First-principles data

- La2AlSn in Amm2: LDA DOS near E_F (about ±0.2 eV) 1.024 states/eV per atom, mean Fermi speed 2.370 10⁵ m/s